{"formula": "Pr2Ni2Sn", "sg": "Immm", "xc": "r2SCAN meta-GGA", "formation energy [eV/atom]": -0.5}
{"formula": "HfSeS", "sg": "P3m1", "case": "1 + 1 superlattice", "xc": "r2SCAN+D3(BJ)", "remark": "doubtful: two programs disagree under rev-vdW-DF2", "lattice thermal conductivity along the c axis at 300 K [W/(m K)]": 2.722}
{"formula": "Pb2LaAl3O8", "sg": "No. 224", "xc": "a fit to the RPA's screening (on r2SCAN's bands)", "inverse range of the screening [Å⁻¹]": 1.28}
{"formula": "C10H12O8", "sg": "P-1", "xc": "MGGAC", "remark": "doubtful", "mean electron effective mass [m_e]": 5.83}
{"formula": "TaW2Mo2", "sg": "No. 139", "xc": "MACE-MPA-0 (machine-learned potential)", "lowest optical phonon at the zone centre (negative if imaginary) [cm⁻¹]": 99.99}
{"formula": "C2H8INS", "sg": "No. 14", "xc": "r2SCAN+rVV10", "hole mass (along c) [m_e]": 0.72, "hole mass (along b) [m_e]": 27}
{"formula": "cassiterite (SnO2)", "case": "temperature: 300", "measured": "thermal conductivity = 55 W/(m K) (rutile, in the basal plane)", "xc": "HSE06 hybrid DFT", "lattice thermal conductivity in its best direction at 300 K by the Boltzmann equation in HSE06 [W/(m K)]": 61.29, "mean lattice thermal conductivity with one isotope of each element at 300 K by the Boltzmann equation in HSE06 [W/(m K)]": 49.54, "share of the heat-carrying phonons' scattering that is by four-phonon collisions at 300 K by the Boltzmann equation in HSE06 [%]": 3.3, "free path beyond which half of the heat is carried at 300 K by the Boltzmann equation in HSE06 [nm]": 83.6, "lattice thermal conductivity along a at 300 K by the Boltzmann equation in HSE06 [W/(m K)]": 39.72, "lattice thermal conductivity along b at 300 K by the Boltzmann equation in HSE06 [W/(m K)]": 39.72}
{"formula": "Hg", "sg": "P6/mmm", "case": "(10-10) surface, ending in Hg over Hg", "xc": "r2SCAN meta-GGA", "outer atoms move out from slab middle (Hg) [Å]": -0.02}
{"formula": "Y3Au2Ag", "sg": "No. 123", "xc": "r2SCAN+D3(BJ)+SOC", "density of states within about 0.2 eV of the Fermi level [states/eV per atom]": 0.523}
{"formula": "ordered WSe0.5Te1.5", "sg": "No. 6", "case": "isolated sheet, 4-layer-thick film", "xc": "r2SCAN+D3(BJ)", "density of states within about 0.2 eV of the Fermi level [states/eV per atom]": 0.169}
{"formula": "C15H11FO", "sg": "No. 2", "xc": "r2SCAN+rVV10", "electrons per atom (filled shells, C 2p)": 2.8, "band centre from the valence band top (filled shells, C 2p) [eV]": -4.65, "electrons per atom (filled shells, H 1s)": 0.7, "band centre from the valence band top (filled shells, H 1s) [eV]": -5.65, "electrons per atom (filled shells, O 2p)": 4.6, "band centre from the valence band top (filled shells, O 2p) [eV]": -2.81}
{"formula": "zirconium-tungsten-silicon metallic glass (57 at.% Zr, 22 at.% W and 21 at.% Si)", "xc": "r2SCAN meta-GGA", "remark": "a learned potential made the glass", "density [g/cm³]": 8.343, "mean coordination": 12.127, "mean bond length [Å]": 3.036, "formation energy [eV/atom]": -0.205}
{"formula": "Ag2BiSbTe4", "sg": "No. 10", "xc": "r2SCAN+rVV10", "absorption of a small sphere in water (400 to 700 nm) [μm²/μm³]": 5.6, "absorption of a small sphere in water (700 to 1350 nm) [μm²/μm³]": 0.91}
{"formula": "Y2Ag3", "sg": "No. 139", "xc": "r2SCAN meta-GGA", "reflectance (450 nm) [%]": 40, "reflectance (550 nm) [%]": 45, "reflectance (633 nm) [%]": 52, "reflectance (650 nm) [%]": 53}
{"formula": "LuBiO4", "sg": "No. 14", "case": "conduction electrons", "xc": "HSE06 + SOC", "highest power factor over relaxation time (300 K) [×10¹⁰ W/(m K² s)]": 2.4, "highest power factor over relaxation time (600 K) [×10¹⁰ W/(m K² s)]": 6.5, "highest power factor over relaxation time (900 K) [×10¹⁰ W/(m K² s)]": 11}
{"formula": "KGd(CO3)2", "sg": "No. 26", "xc": "r2SCAN meta-GGA", "calculated band gap [eV]": 3.9}
{"formula": "Hf3Sn2S2Se8", "sg": "No. 164", "case": "neutral Se vacancy (V_Se) (site 3 of 4), 45-site supercell, all Δμ = 0 relative to the elemental phases", "xc": "PET-OMat-S+D3(BJ) (machine-learned potential)", "formation energy [eV]": 3.3}
{"formula": "PdNiIn2Bi", "sg": "No. 156", "case": "+2.25% equibiaxial strain in (10-10)", "xc": "WC", "density of states within about 0.2 eV of the Fermi level [states/eV per atom]": 0.488}
{"formula": "CuBO2", "sg": "No. 122", "case": "conduction electrons", "xc": "r2SCAN + SOC", "remark": "The undoped crystal's own electrons and holes change the coefficient by 10 μV/K or more up to 10¹⁸ per cm³ at 900 K, and the second set's often at heavier doping and lower temperature too. Those values hang on the gap, and on giving electrons and holes the same relaxation time. r2SCAN usually makes a gap too narrow. HSE06 gives these bands a gap of 2.85 eV", "Seebeck coefficient at 300 K (doping 1e+18 per cm³) [μV/K]": -413, "Seebeck coefficient at 300 K (doping 1e+19 per cm³) [μV/K]": -222, "Seebeck coefficient at 300 K (doping 1e+20 per cm³) [μV/K]": -73}
{"formula": "CdZn2S3", "sg": "No. 119", "xc": "DFT (PBEsol)", "mean electron effective mass [m_e]": 0.15}
{"formula": "stannite Cu2MnSnS4", "case": "calculated at 300 K", "xc": "r2SCAN meta-GGA", "median free path (heat carriers) [nm]": 140, "median speed (heat carriers) [km/s]": 2.4, "median lifetime (heat carriers) [ps]": 54}
{"formula": "Zn2Hg4SSe5", "sg": "No. 156", "xc": "MVS", "hole mass (harmonic mean over directions) [m_e]": 0.308}
{"formula": "Na2PuBr6", "sg": "No. 58", "xc": "r2SCAN+rVV10", "sizes of spin moments (with spin-orbit coupling, Pu) [μB]": 3.81, "net spin moment (with spin-orbit coupling) [μB per formula unit]": 3.86}
{"formula": "LaAu4Zn6", "sg": "No. 187", "xc": "r2SCAN meta-GGA", "unscreened plasma energy of free electrons [eV]": 5.31, "least unscreened plasma energy over polarisations [eV]": 4.43, "lowest plasmon [eV]": 11.53, "plasmonic quality −ε1/ε2 at 633 nm": 1.2, "sunlight absorbed by an opaque piece [%]": 27, "daylight through a 10 nm film [%]": 29}